DFT results

CaAg2P4O12 (#125), at 300 K by r²SCAN -> κph ∥ a 1.7 W/(m·K), lattice contribution to the b-axis thermal conductivity 1.7 W/(m·K), c-axis phonon thermal conductivity kph 1.7 W/(m·K)
CaMg2NBi (#123), on the lattice of CaMg2NSb by r2SCAN+D3(BJ) -> calculated direct gap Eg,dir 0.165 eV
hafnium titanate (HfTiO4) (#13), Nb_Ti by r2SCAN with HSE06 band edges (remark: further charges may be stable) -> number of unpaired electrons (q = +1) 0.00, number of unpaired electrons (q = 0) 1
half-Heusler TaRuSb by HSE -> calculated direct gap Eg,dir 2.619 eV
C8H18N2NiO6 (#4) by r2SCAN+rVV10 -> C 2p orbital occupancy per atom 2.6, DOS-weighted average of E − E_VBM over occupied C 2p states -5.70 eV, O 2p orbital occupancy per atom 4.8, DOS-weighted average of E − E_VBM over occupied O 2p states -4.35 eV
TiSi2(111) [Fddd]/monoclinic HfO2(11-1) junction by r2SCAN+rVV10 (remark: this method failed a lab check: work of separation) -> W_sep 0.90 J m-2
PtTe (#166) by r2SCAN+rVV10 -> absorption cross section per unit volume of a small sphere in water from 400 to 700 nm 18 μm²/μm³, absorption cross section per unit volume of a small sphere in water from 700 to 1350 nm 5.7 μm²/μm³
hcp elemental gadolinium (#194) by PBE+D3 -> local spin moment on Gd 7.24 μB [experiment: ordered moment 6.44 μB (single crystal, for Gd, local 4f moment by spin density integration, below saturation at unstated measurement temperature, excludes conduction electron polarization, polarized neutron diffraction)]
MoHg7As6P7 (#146), (0001) face by r2SCAN+rVV10 -> surface formation energy 0.29 J m-2
Li2YScTe4 (#10) by HSE -> calculated smallest direct band-gap energy Eg,dir 1.39 eV, calculated band-gap energy (incl. SOC) 1.06 eV, calculated direct band gap with SOC 1.06 eV
HfSbTe4 (#12) by r2SCAN+D3(BJ) -> atomic volume 31.9 Å³ per atom
Zr2B (#12) by SevenNet-l3i5 (machine-learned potential) -> bulk elastic modulus 122 GPa
ScZr3N4 (Pm-3m) by r²SCAN -> direction-averaged CLTE at 300 K (full QHA with r2SCAN) 6.8 ppm/K, percentage of the positive CTE contribution offset by negative-Grüneisen modes at 300 K (r2SCAN) 0.00 %
Sr4P2ClBr (P2/m), K substituting for Sr (next to 1 Br, 2 Cl and 3 P), 1 in 16 by r²SCAN -> lattice parameter a 7.736 Å, b 4.428 Å, c-axis length 7.727 Å, average distance from the dopant site to its 6 nearest neighbors 3.265 Å, change in average atomic volume 0.451 %
AgCuZnSnSe4 (I-4), Sr on Ag's site, in the growth that favours it most by r2SCAN+rVV10 with HSE06 band edges -> defect formation energy at mid-gap 1.63 eV
BaFe2I8 (#12) by r2SCAN+U+rVV10 -> Vzz(Ba) -7.21 ×10²¹ V/m², asymmetry parameter of the electric field gradient at Ba 0.32, size of the Ba NMR quadrupolar coupling CQ 41.1 MHz, highest ν_NQR(Ba) 20.9 MHz, Vzz(Fe) -2.36 ×10²¹ V/m², asymmetry parameter of the electric field gradient at Fe 0.06
Ag4Zn (#139) by r²SCAN -> ħω_p 8.62 eV, r.m.s. Fermi speed 13.5 ×10⁵ m/s, bulk resistivity × electron mean free path 9.25 ×10⁻¹⁶ Ω m², lowest Drude plasma frequency 8.52 eV, maximum plasma frequency 8.82 eV, resistivity × MFP along the best axis 9.05 ×10⁻¹⁶ Ω m²
NdNi2In (#51), (100) face, top layer a half layer of Ni, then NdNiIn by r²SCAN -> azimuthally averaged tensile surface stress 1.0 N/m
Zn8Ga2O11 (#164) by r²SCAN -> magnetic moment per atom 0.00 Bohr magnetons per atom
TlCuPO4 (#15) by r²SCAN -> energy above the hull (EAH) 0.0 meV/atom, E_coh per atom 4.66 eV atom⁻¹, density ρ 5.76 g/cm^3, ΔEf with SOC -1.676 eV atom⁻¹
NbVMo14 (Cmmm) by r²SCAN -> bare Drude plasma energy 7.69 eV, smallest principal value of unscreened ħω_p 7.46 eV, lowest plasmon energy 11.17 eV, localised surface plasmon Q factor (−ε1/ε2) for 633 nm light 0.04, solar-weighted absorptance of an optically thick sample 34 %, luminous transmittance of a 10 nm thick film 14 %
MgZn3Sb4 (#4), temperature: 300 by r²SCAN -> largest eigenvalue of κ_lat (r2SCAN, phonon BTE, T = 300 K) 1.92 W/(m·K), r2SCAN-BTE orientationally averaged lattice thermal conductivity at 300 K in the isotopically pure limit 1.84 W/(m·K), r2SCAN BTE 4ph share of heat-carrying phonon scattering at T = 300 K 7.4 %, MFP below which phonons contribute 50% of κ_lat at 300 K (r²SCAN, BTE) 73.6 nm, r2SCAN-BTE κl ∥ a at 300 K 1.80 W/(m·K), b-axis lattice thermal conductivity at 300 K from the Boltzmann transport equation with r2SCAN 1.86 W/(m·K)
hexagonal lithium iodate, +0.8% biaxial strain in the (0001) plane by r²SCAN -> E_strained − E_unstrained 0.640 meV/atom, average in-plane stress (σxx + σyy)/2 (tensile > 0) 0.959 GPa
YFe2Al (#194) by r²SCAN -> formation energy -0.19 eV atom⁻¹